First-principles data

With r2SCAN meta-GGA, we obtain for Cd2SiTe4 (space group I-4, #82) a cell volume (14 atoms) of 464.7 Å³.
With GGA-PBE, we obtain for KNa3Au8 (space group P3m1, #156) a volume of the conventional unit cell of 259.8 Å³, a number of atoms in the cell of 12 and a volume per atom of 21.65 Å³.
Calculations on HfZrTi2Ge2 (space group Fmm2, #42) with PET-OMat-S (machine-learned potential) yield a volume of the unit cell (24 atoms) of 430.6 Å³.
Calculations on KGeH3 (space group P21/m, #11) with HSE06 hybrid DFT yield a unit cell volume of 173.5 Å³ and a number of formula units Z of 2.
Calculations on YNi3Ga2 (space group P6/mmm, #191) with r2SCAN meta-GGA yield a volume of the conventional unit cell of 87.78 Å³ and a number of formula units Z of 1.
Calculations on Fe2CrO4 (space group Imma) with r2SCAN+U yield a unit cell volume (28 atoms) of 301.3 Å³.
Calculations on MgGdPtGe2 (space group I-4m2, #119) with r2SCAN meta-GGA yield a volume of the conventional unit cell of 188.6 Å³ and a number of atoms in the cell of 10.
Calculations on Co2GeSi (space group P21, #4) with SevenNet-l3i5 (machine-learned potential) yield a conventional cell volume (8 atoms) of 93.49 Å³.
With HSE06 hybrid DFT, we obtain for BaSrGa2Si2 (space group Pmm2, #25) a cell volume of 152.6 Å³ and a number of formula units Z of 1.
With GGA-PBE, we obtain for ZrCrGe (space group Pnma, #62) a conventional cell volume (Z = 4) of 200.9 Å³.
Calculations on HfO2 (space group C2/m, #12) with GGA-PBEsol yield a cell volume (Z = 6) of 259.4 Å³.
Calculations on TaNiIr2 (space group I-4m2) with HSE12s yield a unit-cell volume (8 atoms) of 111.4 Å³.
Calculations on CaBi2O6 (space group P-31m) with GGA-PBEsol yield a volume of the conventional unit cell (Z = 1) of 132.8 Å³ and a volume per atom of 14.75 Å³.
With r2SCAN meta-GGA, we obtain for SrGeH6 (space group R-3m, #166) a unit cell volume (hexagonal axes) of 247.0 Å³ and a number of formula units Z of 3.
With r2SCAN meta-GGA, we obtain for Zn2SnSiN4 (space group Pmn21) a volume of the unit cell of 187.7 Å³ and a number of formula units Z of 2.
Calculations on Mg2TiPb (space group P4/mmm, #123) with SG4 yield a unit cell volume of 80.97 Å³ and a number of formula units Z of 1.